Computed values

PtCa3N (Pnma, no. 62) by r2SCAN → E above hull 37 meV per atom, cohesive energy 4.24 eV per atom, density of states at the Fermi energy 0.52 per eV per atom, band value of the electronic specific heat coefficient 6.20 mJ/(mol K²), theoretical density 5.15 g/cm^3, formation energy per atom including spin-orbit coupling -0.867 eV per atom
GaLa2Sb4 (P-4m2, no. 115) by r2SCAN+rVV10 → E above hull 33 meV per atom, cohesive energy 4.15 eV per atom, density of states at the Fermi energy 0.27 per eV per atom, band value of the electronic specific heat coefficient 4.48 mJ/(mol K²), theoretical density 6.82 g/cm^3, formation energy per atom including spin-orbit coupling -0.909 eV per atom
CoFeSrP2 (I-4m2, no. 119) by PBEsol+DMFT → electronic specific heat coefficient 6.900 mJ/(mol K²)
NiFeZr5Hf (Fmm2, no. 42) by PBEsol+DMFT → electronic specific heat coefficient 26.440 mJ/(mol K²)
SnIn3Sr (Cmcm, no. 63) by r2SCAN → E above hull 46 meV per atom, cohesive energy 2.80 eV per atom, density of states at the Fermi energy 0.29 per eV per atom, band value of the electronic specific heat coefficient 3.40 mJ/(mol K²), theoretical density 6.04 g/cm^3, formation energy per atom including spin-orbit coupling -0.355 eV per atom
ZnTaTi2 (P4/mmm, no. 123) by PBEsol+DMFT → electronic specific heat coefficient 14.316 mJ/(mol K²)
YThPd2 (Amm2) by r2SCAN → E above hull 0.0 meV per atom, cohesive energy 5.43 eV per atom, density of states at the Fermi energy 0.88 per eV per atom, band value of the electronic specific heat coefficient 8.32 mJ/(mol K²), theoretical density 9.46 g/cm^3, formation energy per atom including spin-orbit coupling -0.871 eV per atom
In2Pd3Sr (P6/mmm, no. 191) by r2SCAN → E above hull 20 meV per atom, cohesive energy 3.85 eV per atom, density of states at the Fermi energy 0.22 per eV per atom, band value of the electronic specific heat coefficient 3.12 mJ/(mol K²), theoretical density 8.33 g/cm^3
niobium diphosphide (NbP2) (P-1, no. 2) by PBEsol+DMFT → electronic specific heat coefficient 0.264 mJ/(mol K²)
Al2Sc6ON (Fm-3m, no. 225) by r2SCAN → E above hull 0.0 meV per atom, cohesive energy 5.29 eV per atom, density of states at the Fermi energy 0.55 per eV per atom, band value of the electronic specific heat coefficient 13.1 mJ/(mol K²), theoretical density 3.48 g/cm^3
CoIr (I41/amd, no. 141) by PBEsol+DMFT → electronic specific heat coefficient 10.062 mJ/(mol K²)
Ba2Mg3In2 (C2/m) by r2SCAN → E above hull 64 meV per atom, cohesive energy 2.32 eV per atom, density of states at the Fermi energy 0.49 per eV per atom, band value of the electronic specific heat coefficient 8.12 mJ/(mol K²), theoretical density 4.18 g/cm^3